First-principles data

DFT (LDA) gives PbGeSeTe (#160) a minimum optical phonon frequency ω$_{min}$ at the Γ point (imaginary modes negative) of 56.60 cm⁻¹. DFT-PBEsol gives GaAl3As4 (I-42m) a minimum optical phonon frequency ω$_{min}$ at the Γ point (imaginary modes negative) of 86.40 cm⁻¹, a direction-averaged lattice contribution to the thermal conductivity at 300 K of 38.81 W m-1 K-1, a lattice thermal conductivity perpendicular to the c axis at 300 K of 39.34 W m-1 K-1, a lattice thermal conductivity parallel to c (300 K) of 37.74 W m-1 K-1 and a mean phonon thermal conductivity κ$_{ph}$ at 300 K, excluding phonon-isotope scattering of 39.16 W m-1 K-1. DFT-PBE gives beryllium zinc sulfide (BeZnS$_2$) (#156) a minimum optical phonon frequency ω$_{min}$ at the Γ point (imaginary modes negative) of 111.0 cm⁻¹. PET-MAD-S 1.6 (machine-learned potential) gives ScInN2 (P3m1) a minimum optical phonon frequency ω$_{min}$ at the Γ point (imaginary modes negative) of 128.4 cm⁻¹.